First-principles data

According to the RPA on the bulk modulus (on r²SCAN's orbitals), monoclinic Ag2CdSiTe3Se (Cm, monoclinic) has a random phase approximation (RPA) bulk modulus B of 45.9 GPa.